Formula, Space group, Case, Method, Remark, Result, expt.
TiSn2O6, P-31m, -, HSE06, -, computed band gap 3.90 eV, -
Ca4MnS5, I-4, -, r2SCAN+rVV10, -, cell volume per atom 28.6 Å^3/atom, -
Co4Ir, I4/m, -, r2SCAN, -, Co atomic magnetic moment μ(Co) 2.04 μ_B; Ir atomic magnetic moment μ(Ir) 0.88 μ_B, -
kilchoanite (tricalcium disilicate), -, -, r2SCAN, -, G 48.7 GPa; modulus of elasticity 124 GPa; transverse contraction ratio 0.27; ρ 3.00 g cm⁻³; modulus of hydrostatic compression 91.1 GPa; Ranganathan–Ostoja-Starzewski anisotropy index 0.10, "density = 3.002 g/cm³ (kilchoanite, from X-ray cell)"
AlCr4CuS8, F-43m, -, r2SCAN, -, G 47.8 GPa; modulus of elasticity 123 GPa; transverse contraction ratio 0.29; ρ 3.76 g cm⁻³; modulus of hydrostatic compression 98.3 GPa; Ranganathan–Ostoja-Starzewski anisotropy index 0.09, -
ScCu3Zn9, C2/m, -, r2SCAN, -, scandium electric field gradient (V_zz) 0.73 ×10²¹ V/m²; EFG asymmetry parameter η at the Sc site 0.55; Sc quadrupolar coupling constant C_Q (absolute value) 3.88 MHz; highest ν_NQR(Sc) 0.807 MHz, -
Ba2LaO6Th, P21/c, -, HSE06, -, largest magnitude of the magnetisation integrated over one O-centred atomic sphere 0.16 μ_B, -
BrCaHS, P63mc, -, an optimally tuned hybrid (PBE-based), -, tuned SR EXX fraction 45.8 %; quadratic spread of the Wannier function used to tune the functional 1.84 Å², -
AsHfPZr, P63mc, "Na-for-Zr substitution, 1 in 8", optB88-vdW, -, density of states within about 0.4 eV of the Fermi energy 0.340 states/eV per atom, -
Cu3V2O8, P21/c, "(001) surface, ending in O (out of VO) over O, V (out of VO) and Cu", r2SCAN, -, outward relaxation of surface O atoms relative to the slab center 0.00 Å, -
CsPrS2, R-3m, Zr on Pr's site, r2SCAN+rVV10 with HSE06 band edges, further charges may be stable, number of unpaired spins in the +1 charge state (4f electrons not counted) 0.00; number of unpaired spins in the 0 charge state (4f electrons not counted) 1, -
Co3Fe3Rh2, R-3m, -, r2SCAN, -, heat of formation -0.09 eV per atom, -